First-principles data

At the r²SCAN level, hexagonal ThCoGe (P6_3/mmc) shows a unit cell volume (Z = 2) of 119.5 Å³. According to PET-MAD-S 1.6 (machine-learned potential), orthorhombic ordered W0.5Mo0.5 (Cmmm) has a unit cell volume (4 atoms) of 63.44 Å³. At the vdW-DF2 level, forsterite (magnesium orthosilicate) shows a unit cell volume of 305.8 Å³ and a number of formula units Z of 4. According to r²SCAN, gamma-tantalum oxynitride has a volume of the unit cell of 322.6 Å³ and a number of formula units Z of 8. At the PET-OMat-S (machine-learned potential) level, hexagonal LaAlO3 (lanthanum aluminate) (P-6m2) shows a unit cell volume of 83.66 Å³, a number of atoms in the cell of 5 and a volume per atom of 16.73 Å³. At the r2SCAN+rVV10 level, orthorhombic V3C (Pnma) shows a unit-cell volume (16 atoms) of 173.1 Å³. At the r2SCAN+rVV10 level, Be2GeSiP4 (I-4) shows a cell volume of 271.7 Å³ and a number of formula units Z of 2. At the HISS level, PdPt3Zn4 (P4/mmm) shows a conventional cell volume of 112.8 Å³ and a number of atoms in the cell of 8.